Zn2PBr in P3m1, sheet, 2 layers
functional: PET-MAD-S 1.6+D3(BJ) (machine-learned potential)
cleavage energy: 0.32 J m-2

Pd3Y4 in C2/m, #12
functional: r²SCAN
density ρ: 6.66 g cm⁻³
decomposition energy (negative if stable): -2 meV atom⁻¹
cohesion energy: 4.91 eV/atom
DOS(E_F): 0.67 per eV per atom

Ir2RhSn3Zr3 in P-6, #174
functional: r²SCAN
density ρ: 10.70 g cm⁻³
decomposition energy (negative if stable): 20 meV atom⁻¹
cohesion energy: 5.96 eV/atom
DOS(E_F): 0.16 per eV per atom

INO6Rb2 in Cm, #8
functional: HSE06
calculated minimum direct band gap: 4.06 eV

B2TiVZn in Amm2, #38
functional: r²SCAN
net magnetization: 0.00 μB per atom

AlF6Rb3 in Fm-3m, #225
functional: HSE06
calculated band gap E_g: 8.49 eV

CaCu2Si2 in I4/mmm
functional: r²SCAN+rVV10
planar-surface α_s: 43 %
−ε_1/ε_2 at 633 nm: 0.23
reflectance (633 nm): 44 %
daylight transmittance at a film thickness of 10 nm: 47 %
variation of reflectance R with polarisation at 633 nm: 15 points

CuAl3O6 in R3
functional: PBE
density ρ: 4.41 g cm⁻³
decomposition energy (negative if stable): 69 meV atom⁻¹
cohesion energy: 5.54 eV/atom